Simulation summary

When B6As in R-3m is calculated with r2SCAN+rVV10, the calculated Kane energy of the transition across the least direct gap is 0.00 eV. When Zn3Sn4O7 in Cmc21 is calculated with DFT-r2SCAN, the calculated Kane energy of the transition across the least direct gap is 0.00 eV.